{"compound": "Mg2Sn5", "space_group": "Pmmn", "method": "DFT-r2SCAN", "ħω_p [eV]": 5.67, "Fermi-surface rms average of vF [×10⁵ m/s]": 8.55, "ρ0 × λ [×10⁻¹⁶ Ω m²]": 14.0, "smallest principal plasma frequency [eV]": 4.06, "maximum plasma energy ħω_p [eV]": 6.34, "resistivity scaling figure of merit ρλ for the best axis [×10⁻¹⁶ Ω m²]": 11.3}
{"compound": "CuZnBr4", "space_group": "I-4, no. 82", "method": "r²SCAN+rVV10 shifted to the HSE06 gap", "calculated optical absorption onset relative to Eg [eV]": 0.14, "optical absorption edge at 10 μm⁻¹ (direct transitions only) [eV]": 2.19, "direct absorption coefficient at 589 nm [per μm]": 5.8, "η_max of an ideal 0.5 μm thick solar cell (direct transitions only) [%]": 20.6}